{"compound": "HfPdFeGa", "space_group": "I-4m2", "system": "+3.6% shear strain between [001] and [110]", "method": "r²SCAN", "density of states within about 0.4 eV of the Fermi level [states/eV per atom]": 0.585, "largest spin moment on one atom [μB]": 2.043, "energy relative to the unstrained cell [meV/atom]": 4.694, "shear stress [GPa]": 2.770}
{"compound": "orthorhombic Ag₃BiSe₄", "space_group": "Amm2", "method": "WC", "density of states within about 0.4 eV of the Fermi level [states/eV per atom]": 0.572}
{"compound": "Hf3Nb3Ru4Ir2", "space_group": "P4/mmm", "method": "HSEsol", "density of states within about 0.4 eV of the Fermi level [states/eV per atom]": 0.706}
{"compound": "AgBi2F8", "space_group": "C2/m", "method": "optB88-vdW", "density of states within about 0.4 eV of the Fermi level [states/eV per atom]": 0.333}
{"compound": "BaMg6Ag2", "space_group": "P4/mmm", "system": "neutral Ag vacancy, 36-atom cell", "method": "HSE", "density of states within about 0.4 eV of the Fermi level [states/eV per atom]": 0.446}
{"compound": "orthorhombic Ca₄Cu₃Al", "space_group": "Pmm2", "method": "rev-vdW-DF2", "density of states within about 0.4 eV of the Fermi level [states/eV per atom]": 0.658}
{"compound": "CuMoO₄-III", "system": "(001)-plane biaxial strain: +2%", "method": "GGA-PBEsol", "density of states within about 0.4 eV of the Fermi level [states/eV per atom]": 0.338, "largest spin moment on one atom [μB]": 0.000}
{"compound": "rhombohedral Hf₄N₃", "space_group": "R3m", "system": "hydrogen atom occupying a nitrogen lattice site (H_N) (site 2 of 3), doped with 16.7% hydrogen", "method": "r²SCAN", "remark": "doubtful: the average over energy may be far from the value at the Fermi level itself, and can even change the other way", "density of states within about 0.4 eV of the Fermi level [states/eV per atom]": 0.435}